Calculated properties

crystal; space group; functional; remark; result
SiGeO4; No. 109; PBEsol; -; "volume of the conventional unit cell 207.4 Å³; number of atoms in the cell 24"
LuBO3; Cm; PBE; -; "volume of the conventional unit cell 318.9 Å³; number of atoms in the cell 30; volume per atom 10.63 Å³"
HfAl2F8; C2/m; r2SCAN; -; volume of the conventional unit cell (22 atoms) 289.9 Å³
FeNi5; Pmmm; MACE-MPA-0 (machine-learned potential); -; "volume of the conventional unit cell 66.50 Å³; number of formula units Z 1"
Pt5Tl; No. 65; r2SCAN; -; "volume of the conventional unit cell 195.2 Å³; number of formula units Z 2"
CdZn3(CN2)4; C2; r2SCAN+rVV10; -; "volume of the conventional unit cell 392.0 Å³; number of atoms in the cell 32"
Au3Cu2; No. 71; PBEsol; -; volume of the conventional unit cell (10 atoms) 148.1 Å³
Hf2CS2; I4/mmm; PBE+D3(BJ); -; volume of the conventional unit cell (10 atoms) 197.0 Å³
Cu2MoO4; No. 70; r2SCAN+U; -; "volume of the conventional unit cell 802.5 Å³; number of formula units Z 8"
Hg3Se2Br2; No. 12; SCAN; -; volume of the conventional unit cell (56 atoms) 1672 Å³
antifluorite dipotassium monosulfide; -; vdW-DF2; -; volume of the conventional unit cell (Z = 4) 421.1 Å³
Al2S3 (dialuminum trisulfide); No. 167; CHGNet 0.3.0 (machine-learned potential); -; volume of the conventional unit cell (hexagonal axes, 30 atoms) 522.0 Å³
Au2In; No. 194; PBEsol; -; "volume of the conventional unit cell 111.9 Å³; number of atoms in the cell 6; volume per atom 18.66 Å³"
trirutile Al2TeO6; -; PBE; -; "volume of the conventional unit cell 179.6 Å³; number of formula units Z 2"
Fe3Co4Pt; No. 139; EAM (force field); doubtful: it relaxed to a cell whose proportions differ from the given one's by over 8%; "volume of the conventional unit cell 182.0 Å³; number of formula units Z 2"
CsCl-type cobalt monosilicide; No. 221; WC; -; "volume of the conventional unit cell 20.96 Å³; number of formula units Z 1; volume per atom 10.48 Å³"
Cs4K3RbTe4; P-43m; r2SCAN; -; "volume of the conventional unit cell 652.0 Å³; number of formula units Z 1"
Sr2CaNiCu2; No. 63; r2SCAN; -; "volume of the conventional unit cell 622.6 Å³; number of formula units Z 4"
Hf2Ni3CuAl2; No. 156; r2SCAN; -; "volume of the conventional unit cell 114.8 Å³; number of atoms in the cell 8"
Mg2Si2As3P; No. 5; r2SCAN; -; "volume of the conventional unit cell 363.5 Å³; number of formula units Z 2"
MgZrCo; Cmcm; r2SCAN; -; "volume of the conventional unit cell 220.6 Å³; number of formula units Z 4"
Sn2Pb3CGe4; R3m; PBEsol; -; "volume of the conventional unit cell (hexagonal axes) 831.1 Å³; number of formula units Z 3"
Y(HF)(BF4)2F; No. 11; r2SCAN; -; "volume of the conventional unit cell 311.4 Å³; number of atoms in the cell 28; volume per atom 11.12 Å³"
Ti4InCN2; P-6m2; MACE-MPA-0 (machine-learned potential); -; "volume of the conventional unit cell 98.69 Å³; number of atoms in the cell 8"
Ti4MnRu3; No. 123; r2SCAN; -; volume of the conventional unit cell (Z = 1) 115.2 Å³
GeSi7; P-43m; HSE06; -; "volume of the conventional unit cell (8 atoms) 163.5 Å³; volume per atom 20.44 Å³"
Al3NAs2; No. 119; PBEsol; -; "volume of the conventional unit cell 211.7 Å³; number of formula units Z 2"
BeGeN2; No. 122; LDA; -; "volume of the conventional unit cell 146.0 Å³; number of atoms in the cell 16"
Cd2PCl; No. 156; LDA; -; volume of the conventional unit cell (Z = 1) 105.6 Å³
Mn4AsBr5; No. 5; r2SCAN+U+rVV10; -; "volume of the conventional unit cell 510.8 Å³; number of atoms in the cell 20; volume per atom 25.54 Å³"
1T-titanium(IV) selenide; No. 164; PBE+D3(BJ); -; "volume of the conventional unit cell 61.36 Å³; number of atoms in the cell 3; volume per atom 20.45 Å³"
Cu3TiTe2Se2; No. 35; r2SCAN; -; "volume of the conventional unit cell 384.8 Å³; number of formula units Z 2"